Computed values

bcc niobium metal; optB88-vdW; volume of the conventional unit cell 36.12 Å³; number of atoms in the cell 2
orthorhombic bismuth tribromide (No. 74); DFT (PBE); volume of the conventional unit cell (Z = 8) 1699 Å³; volume per atom 53.09 Å³
hexagonal Cu6AgGa (No. 187); DFT (r2SCAN); volume of the conventional unit cell 100.5 Å³; number of formula units Z 1
orthorhombic Cr4Nb2Si5 (No. 72); DFT (PBE); volume of the conventional unit cell (44 atoms) 575.5 Å³; volume per atom 13.08 Å³